First-principles data

According to r²SCAN, TlBaCu₄Se₄ (Cmmm) has a shear modulus of 19 GPa and a Young's modulus of 52 GPa. According to HSE, a V_{Te}⁰ center (site 3 of 8) in Hg₁₀SSeTe₈ (P1) (cell size N_atoms = 40) has a computed gap between filled and empty levels of 0.128 eV. At the r²SCAN with HSE06's shift level, Si–W–Zr–O glass (22.2 at.% Si, 4.8 at.% W, 4.8 at.% Zr and 68.3 at.% O) (remark: a learned potential made the glass) shows a computed Tauc gap of 4.183 eV and a refractive index at 633 nm of 1.676. At the r²SCAN level, Y₄PdTe (Pnma) shows a volume of 27.1 Å³ per atom. At the r²SCAN level, Mg₄AuBi (P4/mmm) shows an absorption of a small sphere in water (400 to 700 nm) of 16 μm²/μm³ and an absorption of a small sphere in water (700 to 1350 nm) of 10 μm²/μm³. At the r²SCAN level, L12 La₃In shows an absorption of a small sphere in water (400 to 700 nm) of 18 μm²/μm³ and an absorption of a small sphere in water (700 to 1350 nm) of 3.9 μm²/μm³. At the r²SCAN level, IrCuGaAl (Cmme) shows a wavelength (dip in reflectance) of 480 nm and a reflectance (dip in reflectance) of 48 %. At the r²SCAN level, Y₄PSe₃ (I4/mmm) shows a states at the Fermi level per eV per atom of its element (Y 4d) of 0.62, a states at the Fermi level per eV per atom of its element (P 3p) of 0.067 and a states at the Fermi level per eV per atom of its element (Se 4p) of 0.058. According to HSE, Sc₂VMoO₆ (R3) has a sizes of the largest moments within atomic spheres (Mo) of 1.66 μB and a sizes of the largest moments within atomic spheres (V) of 1.55 μB. At the r²SCAN+SOC level, holes in Ca5Al6O14 (Cmc21) (remark: The holes are so heavy that they may hop rather than move in bands, which the calculation assumes) shows a Seebeck coefficient at 300 K (doping 1e+18 per cm³) of 753 μV/K, a Seebeck coefficient at 300 K (doping 1e+19 per cm³) of 555 μV/K, a Seebeck coefficient at 300 K (doping 1e+20 per cm³) of 356 μV/K and a Seebeck coefficient at 300 K (doping 1e+21 per cm³) of 158 μV/K. At the r²SCAN level, LaYAu (Amm2) shows an interband ε2 (0.5 eV) of 59, an interband ε2 (0.75 eV) of 39, an interband ε2 (1 eV) of 32, an interband ε2 (1.25 eV) of 33, an interband ε2 (1.5 eV) of 26 and an interband ε2 (2 eV) of 18. According to r²SCAN+rVV10, Cs4SnTe4 (P-43n) has a bulk modulus of 14 GPa. At the r²SCAN level, TiV₄Ga (Cmmm) shows a wavelength (dip in reflectance) of 570 nm and a reflectance (dip in reflectance) of 49 %. According to BLYP, higher manganese silicide Mn₁₅Si₂₆ has a formation energy of -0.09 eV per atom. At the r²SCAN+rVV10 level, L-SbOF(1 0 1) (top layer F, then Sb, from the bulk band edges) shows a surface ionization energy of 5.68 eV. At the r²SCAN+rVV10 level, AuTlSb (Pna2₁) shows a bulk modulus of 62 GPa. According to r²SCAN+D3(BJ), VMoS₄ (Amm2) has a lowest optical phonon at the zone centre (negative if imaginary) of 172.4 cm⁻¹. According to MACE-MPA-0 (machine-learned potential), TiVMoPt (F-43m) has a lowest optical phonon at the zone centre (negative if imaginary) of 161.9 cm⁻¹. According to r²SCAN, Ba₂PtZn₂(0 0 1) (C2/m) (top layer Ba, then Zn) has a work function of 2.24 eV. At the r²SCAN level, Al₂(B₃O₇)(OH) (Pnma) shows an elastic constant (C11) of 30.1 GPa, an elastic constant (C12) of 22.9 GPa, an elastic constant (C13) of 35.1 GPa, an elastic constant (C22) of 219 GPa, an elastic constant (C23) of 44.6 GPa and an elastic constant (C33) of 53.2 GPa. At the r²SCAN+U level, tavorite-type Fe(SO₄)(OH) (C2/c) shows a Neel temperature of 128 K, a mean field temperature of 296 K, a Curie Weiss temperature of -323 K, a magnon bandwidth of 31 meV, a fastest magnon speed of 16 km/s and a slowest magnon speed of 1.9 km/s. In the lab, Fe(SO4)(OH) (phase not stated) shows a Néel temperature of 111 K (Mössbauer spectroscopy). At the r²SCAN level, SrLuCuS₃ (Cmcm) shows a bulk over shear modulus of 2.59, a longitudinal sound speed of 4.15 km/s, a transverse sound speed of 2.10 km/s, a mean sound speed of 2.35 km/s, a Debye temperature of 254 K and a minimum lattice thermal conductivity of 0.61 W/(m K). At the r²SCAN+rVV10 level, RbPdCd₃(1 0 1) (Imma) (remark: perhaps lowered by a distortion) shows a surface energy of 0.60 J/m². According to r²SCAN, Mg2CdO3 (P-3m1) has a mean electron effective mass of 0.34 electron masses.